DFT results

orthorhombic Ga1 Sb3 Sn1 Zn1 in Imm2 | r2SCAN+D3(BJ) | volume of the conventional unit cell (Z = 2) 362.6 Å³
monoclinic Gd2 O5 Ti1 in P2_1/c | r2SCAN | volume of the conventional unit cell 460.2 Å³ | number of atoms in the cell 32
orthorhombic ordered Mg0.5Zn0.5As2 in F222 | r2SCAN | volume of the conventional unit cell (72 atoms) 1634 Å³
monoclinic Al1 Ga3 Pd3 Sr2 Zn1 in Cm | r2SCAN | volume of the conventional unit cell 803.1 Å³ | number of atoms in the cell 40
orthorhombic Hf1 Mg3 Pd6 Ti2 in Cmmm | MACE-MPA-0 (machine-learned potential) | volume of the conventional unit cell (Z = 2) 400.5 Å³
orthorhombic ordered Cd0.75Hg0.25S in Amm2 | AM05 | volume of the conventional unit cell (16 atoms) 425.1 Å³ | volume per atom 26.57 Å³
hexagonal Ba1 Fe3 Ni6 P5 in P6_3/mmc | PBE | volume of the conventional unit cell 394.5 Å³ | number of atoms in the cell 30
tetragonal Cr1 Ru1 Ta1 V1 in P4mm | r2SCAN | volume of the conventional unit cell (4 atoms) 55.87 Å³